Calculated properties

| formula | symmetry | case | theory | remark | result |
|---|---|---|---|---|---|
| tetragonal TiTaIr2 | P4/mmm | - | r²SCAN | - | ΔE_hull 7 meV/atom; cohesive energy per atom 7.53 eV atom⁻¹; electronic DOS g(EF) 0.49 per eV per atom; bare Sommerfeld coefficient 4.60 mJ/(mol K²); theoretical density 16.62 g/cm³; formation energy with SOC -0.804 eV atom⁻¹ |
| Fe6RhPt | P4/mmm | - | r²SCAN | - | ΔE_hull 19 meV/atom; cohesive energy per atom 5.06 eV atom⁻¹; electronic DOS g(EF) 0.47 per eV per atom; bare Sommerfeld coefficient 8.80 mJ/(mol K²); theoretical density 10.26 g/cm³; formation energy with SOC -0.166 eV atom⁻¹ |
| orthorhombic Zr3Rh2Pd | Cmmm | - | r²SCAN | - | ΔE_hull 86 meV/atom; cohesive energy per atom 6.06 eV atom⁻¹; electronic DOS g(EF) 0.96 per eV per atom; bare Sommerfeld coefficient 13.56 mJ/(mol K²); theoretical density 9.03 g/cm³ |
| trigonal VWAl | P3m1 | - | PBEsol+DMFT | - | Sommerfeld constant 3.036 mJ/(mol K²) |
| orthorhombic SrNiGe | Pnma | - | r²SCAN | - | ΔE_hull 0.0 meV/atom; cohesive energy per atom 3.99 eV atom⁻¹; electronic DOS g(EF) 0.54 per eV per atom; bare Sommerfeld coefficient 3.78 mJ/(mol K²); theoretical density 5.38 g/cm³ |
| tetragonal CrFe2Cu | I4/mmm | - | PBEsol+DMFT | - | Sommerfeld constant 40.64 mJ/(mol K²) |
| rhombohedral BaSrZnAl | R3m | - | r²SCAN+rVV10 | - | ΔE_hull 29 meV/atom; cohesive energy per atom 2.60 eV atom⁻¹; electronic DOS g(EF) 0.62 per eV per atom; bare Sommerfeld coefficient 5.88 mJ/(mol K²); theoretical density 3.52 g/cm³ |
| amorphous Si55La30Ti10B5 oxide | - | - | r²SCAN+rVV10 | a learned potential made the glass | vibrational entropy at 300 K 2.13 k_B per atom; vibrational zero-point energy 87.9 meV/atom |
| cubic NbRuAs | F-43m | - | GGA-PBEsol | - | minimum optical phonon frequency ω_min at the Γ point (imaginary modes negative) 202.2 cm^-1; average ε∞ 22.28; isotropically averaged linear thermal expansion coefficient (TEC) at room temperature 5.812 ppm/°C; Grüneisen parameter at room temperature 1.587; Cp at room temperature 69.60 J/(mol K); third-law entropy at 298.15 K 84.93 J/(mol K) |
| tetragonal Y10FeNiTe8 | P4/m | - | PBEsol+DMFT | - | Sommerfeld constant 44.38 mJ/(mol K²) |
| orthorhombic PdPt6Ag | Amm2 | - | r²SCAN | - | ΔE_hull 69 meV/atom; cohesive energy per atom 5.10 eV atom⁻¹; electronic DOS g(EF) 1.47 per eV per atom; bare Sommerfeld coefficient 27.68 mJ/(mol K²); theoretical density 18.55 g/cm³; formation energy with SOC 0.032 eV atom⁻¹ |
| BaCo2Al3 | Cmcm | - | r²SCAN | - | ΔE_hull 151 meV/atom; cohesive energy per atom 4.01 eV atom⁻¹; electronic DOS g(EF) 0.57 per eV per atom; bare Sommerfeld coefficient 7.98 mJ/(mol K²); theoretical density 5.10 g/cm³ |
| hexagonal Zr4NiGaN2 | P-6m2 | -1.5% (0001) biaxial strain | PBEsol+DMFT | - | Sommerfeld constant 16.808 mJ/(mol K²) |
| hexagonal CaAgP | P63/mmc | - | r²SCAN | - | third-law entropy at 298.15 K 106.11 J/(mol K) |
| monoclinic Sc6SnSb5 | C2/m | - | r²SCAN+rVV10 | - | ΔE_hull 47 meV/atom; cohesive energy per atom 4.58 eV atom⁻¹; electronic DOS g(EF) 0.22 per eV per atom; bare Sommerfeld coefficient 6.1 mJ/(mol K²); theoretical density 5.48 g/cm³; formation energy with SOC -1.022 eV atom⁻¹ |
| tetragonal Pt5PdZn4 | P4/mmm | - | PBEsol+DMFT | - | Sommerfeld constant 9.12 mJ/(mol K²) |
| orthorhombic Ti2Ru3Si | Cmmm | - | r²SCAN | - | ΔE_hull 68 meV/atom; cohesive energy per atom 6.34 eV atom⁻¹; electronic DOS g(EF) 0.13 per eV per atom; bare Sommerfeld coefficient 1.86 mJ/(mol K²); theoretical density 8.64 g/cm³ |
| cubic CaLaPdCu | F-43m | - | r²SCAN | - | minimum optical phonon frequency ω_min at the Γ point (imaginary modes negative) 55.76 cm^-1; isotropically averaged linear thermal expansion coefficient (TEC) at room temperature 15.56 ppm/°C; Grüneisen parameter at room temperature 1.573; Cp at room temperature 101.44 J/(mol K); third-law entropy at 298.15 K 187.72 J/(mol K) |
| ScZrFe4 | F-43m | - | r²SCAN, harmonic | - | band-edge frequency ratio f_upper/f_lower of the first phononic bandgap calculated with r2SCAN (1 if no gap exists) 1; r2SCAN zero-point vibrational energy 38.4 meV/atom; harmonic vibrational entropy at 298 K from r2SCAN 162.6 J/(mol K) |
| orthorhombic KV3F9 | Amm2 | - | r²SCAN+U | - | ΔE_hull 3 meV/atom; electronic DOS g(EF) 0.25 per eV per atom; bare Sommerfeld coefficient 7.7 mJ/(mol K²); theoretical density 3.15 g/cm³ |
| VW4Se10 | R3m | - | r²SCAN+rVV10 | - | ΔE_hull 3 meV/atom; cohesive energy per atom 5.03 eV atom⁻¹; electronic DOS g(EF) 0.05 per eV per atom; bare Sommerfeld coefficient 1.8 mJ/(mol K²); theoretical density 8.45 g/cm³; formation energy with SOC -0.640 eV atom⁻¹ |
| monoclinic CuGeS3 | P21/m | - | r²SCAN+rVV10 | - | ΔE_hull 99 meV/atom; cohesive energy per atom 3.77 eV atom⁻¹; electronic DOS g(EF) 0.27 per eV per atom; bare Sommerfeld coefficient 3.15 mJ/(mol K²); theoretical density 3.76 g/cm³ |
| rhombohedral BaNiAlSi2 | R-3m | - | PET-MAD, harmonic, at constant volume, on a structure that the potential relaxed and DFT didn't | - | MLIP harmonic CV(298 K) 112.0 J/(mol K) |
| rhombohedral Gd2Fe17C3 | R-3m | - | r²SCAN | - | ΔE_hull 37 meV/atom; cohesive energy per atom 5.06 eV atom⁻¹; electronic DOS g(EF) 0.50 per eV per atom; bare Sommerfeld coefficient 25.7 mJ/(mol K²); theoretical density 7.81 g/cm³ |